Simulation summary

1. Sr2RhGa6 (P-3m1): r²SCAN energy above hull 111 meV/atom, cohesive energy 3.38 eV/atom, states at Fermi level 0.40 per eV per atom, unenhanced Sommerfeld coefficient 8.55 mJ/(mol K²), density 6.33 g/cm³
2. monophosphate tungsten bronze W5O11(PO4)2 (P21/c): r²SCAN+U energy above hull 0.0 meV/atom, states at Fermi level 0.06 per eV per atom, unenhanced Sommerfeld coefficient 3.4 mJ/(mol K²), density 5.95 g/cm³, states at Fermi level with spin-orbit coupling 0.06 per eV per atom
3. Ni2AgAl3 (P4/mmm): r²SCAN energy above hull 73 meV/atom, cohesive energy 4.29 eV/atom, states at Fermi level 0.30 per eV per atom, unenhanced Sommerfeld coefficient 4.32 mJ/(mol K²), density 6.42 g/cm³
4. CaPt2Ge2 (P4/nmm): r²SCAN energy above hull 15 meV/atom, cohesive energy 5.07 eV/atom, states at Fermi level 0.41 per eV per atom, unenhanced Sommerfeld coefficient 4.90 mJ/(mol K²), density 10.18 g/cm³, formation energy with spin-orbit coupling -0.813 eV/atom
5. DyRh2Zn20 (Fd-3m): r²SCAN energy above hull 1 meV/atom, states at Fermi level 0.24 per eV per atom, unenhanced Sommerfeld coefficient 12.9 mJ/(mol K²), density 8.08 g/cm³
6. La4GeSe3 (I4/mmm): r²SCAN+rVV10 energy above hull 0.0 meV/atom, cohesive energy 5.66 eV/atom, states at Fermi level 0.39 per eV per atom, unenhanced Sommerfeld coefficient 7.36 mJ/(mol K²), density 6.24 g/cm³
7. Ti4CoSn (P4/mcc): r²SCAN energy above hull 215 meV/atom, cohesive energy 4.60 eV/atom, states at Fermi level 1.01 per eV per atom, unenhanced Sommerfeld coefficient 14.34 mJ/(mol K²), density 5.97 g/cm³, formation energy with spin-orbit coupling -0.151 eV/atom
8. NiRh2Pt (I-4m2): r²SCAN energy above hull 28 meV/atom, cohesive energy 5.34 eV/atom, states at Fermi level 1.23 per eV per atom, unenhanced Sommerfeld coefficient 11.60 mJ/(mol K²), density 14.17 g/cm³, formation energy with spin-orbit coupling -0.041 eV/atom
9. Sr2Nb2O5N (P4/mmm): r²SCAN energy above hull 13 meV/atom, cohesive energy 6.39 eV/atom, states at Fermi level 0.19 per eV per atom, unenhanced Sommerfeld coefficient 4.6 mJ/(mol K²), density 5.74 g/cm³
10. Sr3Au4Sn2 (C2/m): r²SCAN energy above hull 46 meV/atom, cohesive energy 3.61 eV/atom, states at Fermi level 0.47 per eV per atom, unenhanced Sommerfeld coefficient 9.90 mJ/(mol K²), density 9.00 g/cm³, formation energy with spin-orbit coupling -0.767 eV/atom
11. V5Cr (Cmmm): r²SCAN energy above hull 16 meV/atom, cohesive energy 4.46 eV/atom, states at Fermi level 1.26 per eV per atom, unenhanced Sommerfeld coefficient 17.76 mJ/(mol K²), density 6.51 g/cm³
12. Ni8RuS8 (Fm-3m): r²SCAN energy above hull 0.0 meV/atom, cohesive energy 4.46 eV/atom, states at Fermi level 0.76 per eV per atom, unenhanced Sommerfeld coefficient 30.4 mJ/(mol K²), density 5.59 g/cm³
13. La4MgAg3 (Pmmm): r²SCAN energy above hull 21 meV/atom, cohesive energy 3.47 eV/atom, states at Fermi level 0.84 per eV per atom, unenhanced Sommerfeld coefficient 15.92 mJ/(mol K²), density 6.56 g/cm³
14. SrNi2Bi2 (P21/m): r²SCAN energy above hull 113 meV/atom, cohesive energy 3.44 eV/atom, states at Fermi level 0.56 per eV per atom, unenhanced Sommerfeld coefficient 6.65 mJ/(mol K²), density 9.15 g/cm³, formation energy with spin-orbit coupling -0.269 eV/atom
15. Eu2Au3Al4Si2 (Cmmm): r²SCAN energy above hull 0.0 meV/atom, cohesive energy 4.16 eV/atom, states at Fermi level 0.50 per eV per atom, unenhanced Sommerfeld coefficient 13.1 mJ/(mol K²), density 8.02 g/cm³, formation energy with spin-orbit coupling -0.707 eV/atom
16. ScRhPtSn (F-43m): r²SCAN energy above hull 83 meV/atom, cohesive energy 5.50 eV/atom, states at Fermi level 0.56 per eV per atom, unenhanced Sommerfeld coefficient 5.28 mJ/(mol K²), density 11.24 g/cm³, formation energy with spin-orbit coupling -0.882 eV/atom
17. PdSe2 (R-3m): r²SCAN+rVV10 energy above hull 19 meV/atom, cohesive energy 3.59 eV/atom, states at Fermi level 0.33 per eV per atom, unenhanced Sommerfeld coefficient 2.34 mJ/(mol K²), density 6.98 g/cm³; vs measured: PdSe2 (distorted pyrite-type orthorhombic, Pbca): density 6.77 g/cm³
18. V2Mn3Si (Cmmm): r²SCAN energy above hull 38 meV/atom, cohesive energy 4.27 eV/atom, states at Fermi level 0.33 per eV per atom, unenhanced Sommerfeld coefficient 4.68 mJ/(mol K²), density 6.15 g/cm³
19. ErMn6Ge6 (P6/mmm): r²SCAN energy above hull 17 meV/atom, states at Fermi level 0.24 per eV per atom, unenhanced Sommerfeld coefficient 7.4 mJ/(mol K²), density 8.24 g/cm³, net moment without 4f moments 0.00 μB per formula unit
20. YAgTe2 (Amm2): r²SCAN+rVV10 energy above hull 72 meV/atom, cohesive energy 4.14 eV/atom, states at Fermi level 0.18 per eV per atom, unenhanced Sommerfeld coefficient 1.64 mJ/(mol K²), density 6.71 g/cm³, formation energy with spin-orbit coupling -1.005 eV/atom; vs measured: YAgTe2 (trigonal, CuScS2 type, P3m1): density 6.6 g/cm³ (X-ray)
21. V2Rh2C (R-3m): r²SCAN energy above hull 79 meV/atom, cohesive energy 6.02 eV/atom, states at Fermi level 0.63 per eV per atom, unenhanced Sommerfeld coefficient 7.40 mJ/(mol K²), density 8.96 g/cm³
22. Sr4In5Ge2 (P2/m): r²SCAN energy above hull 116 meV/atom, cohesive energy 2.97 eV/atom, states at Fermi level 0.45 per eV per atom, unenhanced Sommerfeld coefficient 11.7 mJ/(mol K²), density 5.26 g/cm³
23. CoRh2Ir (I4/mmm): r²SCAN energy above hull 41 meV/atom, cohesive energy 5.67 eV/atom, states at Fermi level 0.89 per eV per atom, unenhanced Sommerfeld coefficient 8.36 mJ/(mol K²), density 14.3 g/cm³, formation energy with spin-orbit coupling 0.009 eV/atom
24. ZrReSi2 (Pbam): r²SCAN energy above hull 46 meV/atom, cohesive energy 6.31 eV/atom, states at Fermi level 0.51 per eV per atom, unenhanced Sommerfeld coefficient 4.76 mJ/(mol K²), density 8.84 g/cm³, formation energy with spin-orbit coupling -0.653 eV/atom